Q: What does r2SCAN give for tetragonal Sr₂AgSn [P4/mmm, tetragonal]?
A: The unscreened plasma frequency is 3.59 eV, the r.m.s. Fermi speed is 5.91 ×10⁵ m/s, the ρ_0 × λ is 25.0 ×10⁻¹⁶ Ω m², the ħω_p,min is 2.58 eV, the largest principal plasma frequency is 5.04 eV and the figure of merit ρλ along the optimal transport axis is 15.0 ×10⁻¹⁶ Ω m².